Calculated properties

formula  space group  theory  result
Ti2IrAl3  P63/mmc  r²SCAN  ρλ along the worst axis 28.1 ×10⁻¹⁶ Ω m²; degree of spin polarization of the current 18 %
tetragonal Y₂MgIr₄Ge₃  P4̄m2, tetragonal  r²SCAN  ρλ along the worst axis 20.2 ×10⁻¹⁶ Ω m²
TiTa2B4  Immm  r²SCAN  ρλ along the worst axis 19.3 ×10⁻¹⁶ Ω m²
monoclinic YZrAu  P2₁/m, monoclinic  r²SCAN  ρλ along the worst axis 52.2 ×10⁻¹⁶ Ω m²; degree of spin polarization of the current -4 %
SrMg2AuSn  I4mm  r²SCAN  ρλ along the worst axis 21.2 ×10⁻¹⁶ Ω m²
Sc3Zr2Ag3  Immm  r²SCAN  ρλ along the worst axis 17.5 ×10⁻¹⁶ Ω m²
SrSnAs  P4/nmm  r2SCAN+rVV10  ρλ along the worst axis 69.3 ×10⁻¹⁶ Ω m²
Sc2Mg2AuHgZn2  P-4m2  r²SCAN  ρλ along the worst axis 20.5 ×10⁻¹⁶ Ω m²
tetragonal Ba₂Zn₄Ga₃Si  P4̄m2, tetragonal  r²SCAN  ρλ along the worst axis 31.4 ×10⁻¹⁶ Ω m²
YbFe6Ge6  P6/mmm  r²SCAN  ρλ along the worst axis 48.2 ×10⁻¹⁶ Ω m²
Sc3Mg7  C2/m  r²SCAN  ρλ along the worst axis 22.2 ×10⁻¹⁶ Ω m²
tetragonal Mn₆FeCo  P4/mmm, tetragonal  r²SCAN  ρλ along the worst axis 30.2 ×10⁻¹⁶ Ω m²; degree of spin polarization of the current -25 %
tetragonal Sc₂RhSn  P4/mmm, tetragonal  r²SCAN  ρλ along the worst axis 16.9 ×10⁻¹⁶ Ω m²
tetragonal Ti₄MoC₄  I4/m, tetragonal  r²SCAN  ρλ along the worst axis 16.9 ×10⁻¹⁶ Ω m²
tetragonal Fe₅Co₃  I4/mmm, tetragonal  r²SCAN  ρλ along the worst axis 15.9 ×10⁻¹⁶ Ω m²; degree of spin polarization of the current 90 %
monoclinic RuCuSb₆  C2/m, monoclinic  r2SCAN+rVV10  ρλ along the worst axis 55.4 ×10⁻¹⁶ Ω m²
PtAu3  I4/mmm  r²SCAN  ρλ along the worst axis 12.2 ×10⁻¹⁶ Ω m²
hexagonal Zr₃Ni₂PtAl₃  P6̄2m, hexagonal  r²SCAN  ρλ along the worst axis 24.5 ×10⁻¹⁶ Ω m²
rhombohedral YPt₄Al₃  R3̄m, rhombohedral  r²SCAN  ρλ along the worst axis 35.7 ×10⁻¹⁶ Ω m²
hexagonal LaPd₂Ag₃  P6/mmm, hexagonal  r²SCAN  ρλ along the worst axis 29.8 ×10⁻¹⁶ Ω m²
tetragonal Mg₂Rh₄AlSn  P4/mmm, tetragonal  r²SCAN  ρλ along the worst axis 21.4 ×10⁻¹⁶ Ω m²
tetragonal Dy₂Au₂Sn  P4₂/mnm, tetragonal  r²SCAN  ρλ along the worst axis 37.8 ×10⁻¹⁶ Ω m²
V3Co4Zn  P4/mmm  r²SCAN  ρλ along the worst axis 23.9 ×10⁻¹⁶ Ω m²; degree of spin polarization of the current 91 %
orthorhombic HfNi₆Al₆  Immm, orthorhombic  r²SCAN  ρλ along the worst axis 26.0 ×10⁻¹⁶ Ω m²; degree of spin polarization of the current -2 %